Calculated properties

Q: What does r²SCAN give for orthorhombic lithium lead oxide Li₄PbO₄ in Cmcm, no. 63?
A: The heat capacity at 50 K and constant volume is 19.8 J/(mol K), the heat capacity at 100 K and constant volume is 52.2 J/(mol K), the heat capacity at 200 K and constant volume is 124.2 J/(mol K), the heat capacity at 298 K and constant volume is 166.5 J/(mol K), the heat capacity at 600 K and constant volume is 207.0 J/(mol K) and the heat capacity at 1000 K and constant volume is 217.8 J/(mol K).

Q: What does r²SCAN give for monoclinic RbUO₃Cl in P2₁/m, no. 11?
A: The heat capacity at 50 K and constant volume is 46.2 J/(mol K), the heat capacity at 100 K and constant volume is 81.6 J/(mol K), the heat capacity at 200 K and constant volume is 112.2 J/(mol K), the heat capacity at 298 K and constant volume is 126.6 J/(mol K), the heat capacity at 600 K and constant volume is 142.2 J/(mol K) and the heat capacity at 1000 K and constant volume is 146.4 J/(mol K).

Q: What does r2SCAN+U give for triclinic SrMgCo(PO₄)₂ in P1̄, no. 2?
A: The heat capacity at 50 K and constant volume is 34 J/(mol K), the heat capacity at 100 K and constant volume is 92 J/(mol K), the heat capacity at 200 K and constant volume is 173 J/(mol K), the heat capacity at 298 K and constant volume is 220 J/(mol K), the heat capacity at 600 K and constant volume is 285 J/(mol K) and the heat capacity at 1000 K and constant volume is 308 J/(mol K).

Task: estimate the r²SCAN result for orthorhombic LaSb₃O₉ in Cmcm, no. 63.
Answer: heat capacity at 50 K and constant volume 35 J/(mol K), heat capacity at 100 K and constant volume 95 J/(mol K), heat capacity at 200 K and constant volume 186 J/(mol K), heat capacity at 298 K and constant volume 239 J/(mol K), heat capacity at 600 K and constant volume 296 J/(mol K) and heat capacity at 1000 K and constant volume 313 J/(mol K)

Task: estimate the r²SCAN result for AgCuF6 in P312.
Answer: heat capacity at 50 K and constant volume 27.2 J/(mol K), heat capacity at 100 K and constant volume 76.0 J/(mol K), heat capacity at 200 K and constant volume 140.0 J/(mol K), heat capacity at 298 K and constant volume 167.2 J/(mol K), heat capacity at 600 K and constant volume 190.4 J/(mol K) and heat capacity at 1000 K and constant volume 196.0 J/(mol K)

Task: estimate the r2SCAN+U result for MoSiP3O11 in R-3c.
Answer: heat capacity at 50 K and constant volume 34 J/(mol K), heat capacity at 100 K and constant volume 91 J/(mol K), heat capacity at 200 K and constant volume 182 J/(mol K), heat capacity at 298 K and constant volume 243 J/(mol K), heat capacity at 600 K and constant volume 334 J/(mol K) and heat capacity at 1000 K and constant volume 371 J/(mol K)

Task: estimate the r²SCAN result for orthorhombic zirconium nitride Zr₄N in Cmce, no. 64.
Answer: heat capacity at 50 K and constant volume 26.0 J/(mol K), heat capacity at 100 K and constant volume 66.5 J/(mol K), heat capacity at 200 K and constant volume 98.5 J/(mol K), heat capacity at 298 K and constant volume 110.5 J/(mol K), heat capacity at 600 K and constant volume 120.5 J/(mol K) and heat capacity at 1000 K and constant volume 123.0 J/(mol K)

Q: What does r2SCAN+rVV10 give for monoclinic Rb₂GeS₃ in C2/m, no. 12?
A: The heat capacity at 50 K and constant volume is 62.4 J/(mol K), the heat capacity at 100 K and constant volume is 99.0 J/(mol K), the heat capacity at 200 K and constant volume is 128.4 J/(mol K), the heat capacity at 298 K and constant volume is 138.6 J/(mol K), the heat capacity at 600 K and constant volume is 146.4 J/(mol K) and the heat capacity at 1000 K and constant volume is 148.8 J/(mol K).

Task: estimate the r²SCAN result for trigonal silver scandium aluminum oxide Ag₂ScAlO₄ in P3̄m1, no. 164.
Answer: heat capacity at 50 K and constant volume 30.4 J/(mol K), heat capacity at 100 K and constant volume 64.8 J/(mol K), heat capacity at 200 K and constant volume 122.4 J/(mol K), heat capacity at 298 K and constant volume 154.4 J/(mol K), heat capacity at 600 K and constant volume 186.4 J/(mol K) and heat capacity at 1000 K and constant volume 194.4 J/(mol K)

Task: estimate the r²SCAN result for Cr3B4 in Immm.
Answer: heat capacity at 50 K and constant volume 4.9 J/(mol K), heat capacity at 100 K and constant volume 31.5 J/(mol K), heat capacity at 200 K and constant volume 81.2 J/(mol K), heat capacity at 298 K and constant volume 114.1 J/(mol K), heat capacity at 600 K and constant volume 154.0 J/(mol K) and heat capacity at 1000 K and constant volume 166.6 J/(mol K)

Q: What does r²SCAN give for orthorhombic La₂Al₂GeS₈ in Cmc2₁, no. 36?
A: The heat capacity at 50 K and constant volume is 74 J/(mol K), the heat capacity at 100 K and constant volume is 162 J/(mol K), the heat capacity at 200 K and constant volume is 251 J/(mol K), the heat capacity at 298 K and constant volume is 286 J/(mol K), the heat capacity at 600 K and constant volume is 313 J/(mol K) and the heat capacity at 1000 K and constant volume is 320 J/(mol K).

Q: What does r²SCAN give for monoclinic Dy₂O₂(SO₄) in C2/c, no. 15?
A: The heat capacity at 50 K and constant volume is 28.8 J/(mol K), the heat capacity at 100 K and constant volume is 71.1 J/(mol K), the heat capacity at 200 K and constant volume is 125.1 J/(mol K), the heat capacity at 298 K and constant volume is 156.6 J/(mol K), the heat capacity at 600 K and constant volume is 198.9 J/(mol K) and the heat capacity at 1000 K and constant volume is 214.2 J/(mol K).

Q: What does r²SCAN give for tetragonal Na₃MoO₄Cl in P4/nmm, no. 129?
A: The heat capacity at 50 K and constant volume is 45.0 J/(mol K), the heat capacity at 100 K and constant volume is 107.1 J/(mol K), the heat capacity at 200 K and constant volume is 162.0 J/(mol K), the heat capacity at 298 K and constant volume is 184.5 J/(mol K), the heat capacity at 600 K and constant volume is 210.6 J/(mol K) and the heat capacity at 1000 K and constant volume is 218.7 J/(mol K).

When In2S3 (I41/amd) is measured, the heat capacity is 118 J/(mol K) (298.15 K).
Task: estimate the r²SCAN result for In2S3 in R-3c.
Answer: heat capacity at 50 K and constant volume 33.5 J/(mol K), heat capacity at 100 K and constant volume 71.5 J/(mol K), heat capacity at 200 K and constant volume 105.0 J/(mol K), heat capacity at 298 K and constant volume 115.0 J/(mol K), heat capacity at 600 K and constant volume 122.0 J/(mol K) and heat capacity at 1000 K and constant volume 124.0 J/(mol K)

In the lab, GeO2 (phase not stated) shows a heat capacity of 52.1 J/(mol K) (298 K).
Task: estimate the r²SCAN result for tetragonal GeO₂ in I4̄m2, no. 119.
Answer: heat capacity at 50 K and constant volume 10.2 J/(mol K), heat capacity at 100 K and constant volume 23.4 J/(mol K), heat capacity at 200 K and constant volume 41.1 J/(mol K), heat capacity at 298 K and constant volume 52.2 J/(mol K), heat capacity at 600 K and constant volume 66.6 J/(mol K) and heat capacity at 1000 K and constant volume 71.4 J/(mol K)

Q: What does r2SCAN+rVV10 give for tetragonal copper indium selenide CuInSe₂ in I4̄2m, no. 121?
A: The heat capacity at 50 K and constant volume is 42.8 J/(mol K), the heat capacity at 100 K and constant volume is 71.2 J/(mol K), the heat capacity at 200 K and constant volume is 90.0 J/(mol K), the heat capacity at 298 K and constant volume is 95.2 J/(mol K), the heat capacity at 600 K and constant volume is 98.4 J/(mol K) and the heat capacity at 1000 K and constant volume is 99.2 J/(mol K).